DFT results

Crystal, Symmetry, Functional, Remark, M_tot per f.u. [Bohr magnetons]
RhIr2Te4Se2, C2/m, DFT (PBEsol), -, 0.00
CaLaN4, I41/amd, DFT (r2SCAN), the magnetic order is undecided, 0.00
Rh6TaTi5, "Immm, no. 71", DFT (r2SCAN), -, 0.00
Dy2MgS4, Pbam, DFT (r2SCAN), 4f moments left out, 0.00
Ag2NdCa2, "P4/mbm, no. 127", DFT (r2SCAN), 4f moments left out, 0.00
Li2MgZnSb2, P-4m2, DFT (r2SCAN), -, 0.00
rock-salt LaAs, "Fm-3m, no. 225", DFT (r2SCAN), -, 0.00
RhZr3N, "Cmcm, no. 63", DFT (r2SCAN), -, 0.00
Pt2Ni3Co, "P2/m, no. 10", DFT (r2SCAN), -, 5.29
NaAsS2, "C2/c, no. 15", DFT (r2SCAN), -, 0.00
OsTa5, "C2/m, no. 12", DFT (r2SCAN), -, 0.00
Mg31CuO32, "Pm-3m, no. 221", DFT (r2SCAN), -, 1.00
Rb2PoF6, "Fm-3m, no. 225", PBE0, -, 0.00
Mg3Pd5, Pbam, DFT (r2SCAN), -, 0.00
Ga2Fe3Cu3Te8, "P-4, no. 81", DFT (r2SCAN), the magnetic order is undecided, 0.00
VK2I3F, "Immm, no. 71", LDA+U, another spin order may be lower, 3.00
IrAu3OF4, "P-1, no. 2", DFT (r2SCAN), -, 0.2
MoHfSi, "F-43m, no. 216", DFT (PBE), -, 0.00
AlSF7, P-1, r2SCAN+rVV10, -, 0.00
Cr3HfScAs5, "R3m, no. 160", DFT (r2SCAN), the magnetic order is undecided, 3.24
InFeLa2, "P4/mmm, no. 123", AM05, another spin order may be lower, 1.13
ZrTiPt, Imma, DFT (r2SCAN), -, 0.00
AuZnO2, "R-3m, no. 166", DFT (r2SCAN), -, 0.00
Mg3Ba2H10, "C2/m, no. 12", r2SCAN+rVV10, -, 0.00